r2SCAN run on NpU₂K₃O₉ (space group P3̄m1, #164) finished: nearest-neighbour bond length d(Np–O) = 2.14 angstrom, nearest-neighbour bond length d(U–O) = 2.15 angstrom, nearest-neighbour bond length d(K–O) = 3.04 angstrom